1. Nb₄Co₅Sb₅ in I4̄, #82: HSE06 hybrid DFT computed E_gap 1.49 eV
2. Ti₅W₄Al in P4/mmm, #123: HSE12 computed E_gap 0.00 eV
3. LiTl₂CrCl₆ in P3̄m1, #164: HSE06 hybrid DFT computed E_gap 3.86 eV
4. GeI2 in P-3m1: WC computed E_gap 1.85 eV